First-principles data

compound & symmetry & functional & result \\
\hline
SnPt$_2$Mg$_2$Sb & R3m & r2SCAN & minimum principal-axis plasma energy ħω_p,min 5.65 eV; solar absorptivity of a planar surface 30 %; LSPR quality factor −ε′/ε″ (λ = 633 nm) 2.47; 633 nm reflectivity 80 %; T$_{vis}$ (daylight, 10 nm thick film) 69 % \\
marcasite-type FeP$_2$ & Pnnm & r2SCAN & conduction-band effective mass 1.25 m_e \\